DFT results

Ba2CaWO6 (C2/m), electron carriers | r2SCAN + spin-orbit coupling | Seebeck coefficient at 600 K and a carrier concentration of 1e+18 cm⁻³ -695 μV K⁻¹ | Seebeck coefficient at 600 K and a carrier concentration of 1e+19 cm⁻³ -497 μV K⁻¹ | Seebeck coefficient at 600 K and a carrier concentration of 1e+20 cm⁻³ -302 μV K⁻¹ | Seebeck coefficient at 600 K and a carrier concentration of 1e+21 cm⁻³ -130 μV K⁻¹
KF (Fm-3m), electrons | r2SCAN + spin-orbit coupling | Seebeck coefficient at 600 K and a carrier concentration of 1e+18 cm⁻³ -506 μV K⁻¹ | Seebeck coefficient at 600 K and a carrier concentration of 1e+19 cm⁻³ -310 μV K⁻¹ | Seebeck coefficient at 600 K and a carrier concentration of 1e+20 cm⁻³ -133 μV K⁻¹
Na2U2SiO8F2 (I4_1/amd), electron carriers | r2SCAN + spin-orbit coupling (remark: The electrons are so heavy that they may hop rather than move in bands, which the calculation assumes) | Seebeck coefficient at 600 K and a carrier concentration of 1e+18 cm⁻³ -845 μV K⁻¹ | Seebeck coefficient at 600 K and a carrier concentration of 1e+19 cm⁻³ -646 μV K⁻¹ | Seebeck coefficient at 600 K and a carrier concentration of 1e+20 cm⁻³ -448 μV K⁻¹ | Seebeck coefficient at 600 K and a carrier concentration of 1e+21 cm⁻³ -246 μV K⁻¹
BaCuAs (P6_3/mmc), electron carriers | r2SCAN + spin-orbit coupling (remark: The undoped crystal's own electrons and holes change the coefficient by 10 μV/K or more up to 10²⁰ per cm³ at 300 K, up to 10²⁰ at 600 K and up to 10²¹ at 900 K, and the second set's often at heavier doping and lower temperature too. Those values, of which some even have their sign reversed, hang on the overlap, and on giving electrons and holes the same relaxation time. r2SCAN can close a real gap. HSE06 gives these bands a gap of 0.10 eV) | Seebeck coefficient at 600 K and a carrier concentration of 1e+19 cm⁻³ 1 μV K⁻¹ | Seebeck coefficient at 600 K and a carrier concentration of 1e+20 cm⁻³ -22 μV K⁻¹ | Seebeck coefficient at 600 K and a carrier concentration of 1e+21 cm⁻³ -59 μV K⁻¹
ZnS (P6_3mc), electron carriers | r2SCAN + spin-orbit coupling | Seebeck coefficient at 600 K and a carrier concentration of 1e+18 cm⁻³ -381 μV K⁻¹ | Seebeck coefficient at 600 K and a carrier concentration of 1e+19 cm⁻³ -190 μV K⁻¹ | Seebeck coefficient at 600 K and a carrier concentration of 1e+20 cm⁻³ -57 μV K⁻¹
half-Heusler HoPtBi, holes | HSE06 | Seebeck coefficient at 600 K and a carrier concentration of 1e+18 cm⁻³ 53 μV K⁻¹ | Seebeck coefficient at 600 K and a carrier concentration of 1e+19 cm⁻³ 108 μV K⁻¹ | Seebeck coefficient at 600 K and a carrier concentration of 1e+20 cm⁻³ 135 μV K⁻¹ | Seebeck coefficient at 600 K and a carrier concentration of 1e+21 cm⁻³ 42 μV K⁻¹
Ba2SnS4 (P2_1/c), holes | r2SCAN + spin-orbit coupling | Seebeck coefficient at 600 K and a carrier concentration of 1e+18 cm⁻³ 722 μV K⁻¹ | Seebeck coefficient at 600 K and a carrier concentration of 1e+19 cm⁻³ 524 μV K⁻¹ | Seebeck coefficient at 600 K and a carrier concentration of 1e+20 cm⁻³ 325 μV K⁻¹ | Seebeck coefficient at 600 K and a carrier concentration of 1e+21 cm⁻³ 118 μV K⁻¹
ScSiTe3 (P-31m), holes | r2SCAN + spin-orbit coupling (remark: The undoped crystal's own electrons and holes change the coefficient by 10 μV/K or more up to 10¹⁸ per cm³ at 600 K and up to 10¹⁹ at 900 K, and the second set's often at heavier doping and lower temperature too. Those values hang on the gap, and on giving electrons and holes the same relaxation time. r2SCAN usually makes a gap too narrow. HSE06 gives these bands a gap of 0.97 eV) | Seebeck coefficient at 600 K and a carrier concentration of 1e+18 cm⁻³ 495 μV K⁻¹ | Seebeck coefficient at 600 K and a carrier concentration of 1e+19 cm⁻³ 356 μV K⁻¹ | Seebeck coefficient at 600 K and a carrier concentration of 1e+20 cm⁻³ 180 μV K⁻¹ | Seebeck coefficient at 600 K and a carrier concentration of 1e+21 cm⁻³ 60 μV K⁻¹
CaAgBi (P6_3/mmc), holes | r2SCAN + spin-orbit coupling (remark: The undoped crystal's own electrons and holes change the coefficient by 10 μV/K or more up to 10²⁰ per cm³ at 300 K, up to 10²⁰ at 600 K and up to 10²⁰ at 900 K, and the second set's often at heavier doping and lower temperature too. Those values, of which some even have their sign reversed, hang on the overlap, and on giving electrons and holes the same relaxation time. r2SCAN can close a real gap. HSE06 gives these bands no gap) | Seebeck coefficient at 600 K and a carrier concentration of 1e+18 cm⁻³ -60 μV K⁻¹ | Seebeck coefficient at 600 K and a carrier concentration of 1e+19 cm⁻³ -59 μV K⁻¹ | Seebeck coefficient at 600 K and a carrier concentration of 1e+20 cm⁻³ -48 μV K⁻¹ | Seebeck coefficient at 600 K and a carrier concentration of 1e+21 cm⁻³ 28 μV K⁻¹
beta-PrZnPO (R-3m), holes | r2SCAN + spin-orbit coupling | Seebeck coefficient at 600 K and a carrier concentration of 1e+18 cm⁻³ 600 μV K⁻¹ | Seebeck coefficient at 600 K and a carrier concentration of 1e+19 cm⁻³ 403 μV K⁻¹ | Seebeck coefficient at 600 K and a carrier concentration of 1e+20 cm⁻³ 210 μV K⁻¹ | Seebeck coefficient at 600 K and a carrier concentration of 1e+21 cm⁻³ 45 μV K⁻¹
LiAsF6 (R-3), holes | r2SCAN + spin-orbit coupling (remark: The holes are so heavy that they may hop rather than move in bands, which the calculation assumes) | Seebeck coefficient at 600 K and a carrier concentration of 1e+18 cm⁻³ 947 μV K⁻¹ | Seebeck coefficient at 600 K and a carrier concentration of 1e+19 cm⁻³ 748 μV K⁻¹ | Seebeck coefficient at 600 K and a carrier concentration of 1e+20 cm⁻³ 550 μV K⁻¹ | Seebeck coefficient at 600 K and a carrier concentration of 1e+21 cm⁻³ 351 μV K⁻¹
K2AgSb (Cmcm), holes | r2SCAN + spin-orbit coupling (remark: The undoped crystal's own electrons and holes change the coefficient by 10 μV/K or more up to 10¹⁸ per cm³ at 900 K, and the second set's often at heavier doping and lower temperature too. Those values hang on the gap, and on giving electrons and holes the same relaxation time. r2SCAN usually makes a gap too narrow. HSE06 gives these bands a gap of 1.67 eV) | Seebeck coefficient at 600 K and a carrier concentration of 1e+18 cm⁻³ 752 μV K⁻¹ | Seebeck coefficient at 600 K and a carrier concentration of 1e+19 cm⁻³ 554 μV K⁻¹ | Seebeck coefficient at 600 K and a carrier concentration of 1e+20 cm⁻³ 360 μV K⁻¹ | Seebeck coefficient at 600 K and a carrier concentration of 1e+21 cm⁻³ 182 μV K⁻¹
NaInS2 (R-3m), holes | r2SCAN + spin-orbit coupling | Seebeck coefficient at 600 K and a carrier concentration of 1e+18 cm⁻³ 785 μV K⁻¹ | Seebeck coefficient at 600 K and a carrier concentration of 1e+19 cm⁻³ 587 μV K⁻¹ | Seebeck coefficient at 600 K and a carrier concentration of 1e+20 cm⁻³ 389 μV K⁻¹ | Seebeck coefficient at 600 K and a carrier concentration of 1e+21 cm⁻³ 198 μV K⁻¹
BiCuOS (P4/nmm), holes | HSE06 + spin-orbit coupling | Seebeck coefficient at 600 K and a carrier concentration of 1e+18 cm⁻³ 736 μV K⁻¹ | Seebeck coefficient at 600 K and a carrier concentration of 1e+19 cm⁻³ 538 μV K⁻¹ | Seebeck coefficient at 600 K and a carrier concentration of 1e+20 cm⁻³ 341 μV K⁻¹ | Seebeck coefficient at 600 K and a carrier concentration of 1e+21 cm⁻³ 158 μV K⁻¹
LiGa(NH2)4 (P2_1), electron carriers | r2SCAN + spin-orbit coupling | Seebeck coefficient at 600 K and a carrier concentration of 1e+18 cm⁻³ -484 μV K⁻¹ | Seebeck coefficient at 600 K and a carrier concentration of 1e+19 cm⁻³ -289 μV K⁻¹ | Seebeck coefficient at 600 K and a carrier concentration of 1e+20 cm⁻³ -118 μV K⁻¹
CaO2 (Immm), electron carriers | r2SCAN + spin-orbit coupling | Seebeck coefficient at 600 K and a carrier concentration of 1e+18 cm⁻³ -670 μV K⁻¹ | Seebeck coefficient at 600 K and a carrier concentration of 1e+19 cm⁻³ -472 μV K⁻¹ | Seebeck coefficient at 600 K and a carrier concentration of 1e+20 cm⁻³ -278 μV K⁻¹ | Seebeck coefficient at 600 K and a carrier concentration of 1e+21 cm⁻³ -112 μV K⁻¹
Ca2SnO4 (Pbam), holes | r2SCAN + spin-orbit coupling | Seebeck coefficient at 600 K and a carrier concentration of 1e+18 cm⁻³ 855 μV K⁻¹ | Seebeck coefficient at 600 K and a carrier concentration of 1e+19 cm⁻³ 656 μV K⁻¹ | Seebeck coefficient at 600 K and a carrier concentration of 1e+20 cm⁻³ 458 μV K⁻¹ | Seebeck coefficient at 600 K and a carrier concentration of 1e+21 cm⁻³ 262 μV K⁻¹
Li2B6O9F2 (Cc), electron carriers | HSE06 + spin-orbit coupling | Seebeck coefficient at 600 K and a carrier concentration of 1e+18 cm⁻³ -530 μV K⁻¹ | Seebeck coefficient at 600 K and a carrier concentration of 1e+19 cm⁻³ -333 μV K⁻¹ | Seebeck coefficient at 600 K and a carrier concentration of 1e+20 cm⁻³ -152 μV K⁻¹ | Seebeck coefficient at 600 K and a carrier concentration of 1e+21 cm⁻³ -19 μV K⁻¹
ScI3 (R-3), electron carriers | r2SCAN + spin-orbit coupling | Seebeck coefficient at 600 K and a carrier concentration of 1e+18 cm⁻³ -793 μV K⁻¹ | Seebeck coefficient at 600 K and a carrier concentration of 1e+19 cm⁻³ -594 μV K⁻¹ | Seebeck coefficient at 600 K and a carrier concentration of 1e+20 cm⁻³ -396 μV K⁻¹ | Seebeck coefficient at 600 K and a carrier concentration of 1e+21 cm⁻³ -197 μV K⁻¹
MgSn(SO4)2 (C2/m), electron carriers | r2SCAN + spin-orbit coupling | Seebeck coefficient at 600 K and a carrier concentration of 1e+18 cm⁻³ -722 μV K⁻¹ | Seebeck coefficient at 600 K and a carrier concentration of 1e+19 cm⁻³ -523 μV K⁻¹ | Seebeck coefficient at 600 K and a carrier concentration of 1e+20 cm⁻³ -327 μV K⁻¹ | Seebeck coefficient at 600 K and a carrier concentration of 1e+21 cm⁻³ -143 μV K⁻¹
MgGa2SnO6 (R3), holes | r2SCAN + spin-orbit coupling | Seebeck coefficient at 600 K and a carrier concentration of 1e+18 cm⁻³ 833 μV K⁻¹ | Seebeck coefficient at 600 K and a carrier concentration of 1e+19 cm⁻³ 634 μV K⁻¹ | Seebeck coefficient at 600 K and a carrier concentration of 1e+20 cm⁻³ 436 μV K⁻¹ | Seebeck coefficient at 600 K and a carrier concentration of 1e+21 cm⁻³ 243 μV K⁻¹
C2H10Li2N2O8S2 (C2/c), holes | r2SCAN + spin-orbit coupling (remark: The holes are so heavy that they may hop rather than move in bands, which the calculation assumes) | Seebeck coefficient at 600 K and a carrier concentration of 1e+18 cm⁻³ 894 μV K⁻¹ | Seebeck coefficient at 600 K and a carrier concentration of 1e+19 cm⁻³ 696 μV K⁻¹ | Seebeck coefficient at 600 K and a carrier concentration of 1e+20 cm⁻³ 497 μV K⁻¹ | Seebeck coefficient at 600 K and a carrier concentration of 1e+21 cm⁻³ 299 μV K⁻¹
BaS2 (C2/c), electrons | HSE06 + spin-orbit coupling | Seebeck coefficient at 600 K and a carrier concentration of 1e+18 cm⁻³ -741 μV K⁻¹ | Seebeck coefficient at 600 K and a carrier concentration of 1e+19 cm⁻³ -542 μV K⁻¹ | Seebeck coefficient at 600 K and a carrier concentration of 1e+20 cm⁻³ -344 μV K⁻¹ | Seebeck coefficient at 600 K and a carrier concentration of 1e+21 cm⁻³ -144 μV K⁻¹
YOF (Pnma), holes | r2SCAN + spin-orbit coupling | Seebeck coefficient at 600 K and a carrier concentration of 1e+18 cm⁻³ 835 μV K⁻¹ | Seebeck coefficient at 600 K and a carrier concentration of 1e+19 cm⁻³ 637 μV K⁻¹ | Seebeck coefficient at 600 K and a carrier concentration of 1e+20 cm⁻³ 440 μV K⁻¹ | Seebeck coefficient at 600 K and a carrier concentration of 1e+21 cm⁻³ 249 μV K⁻¹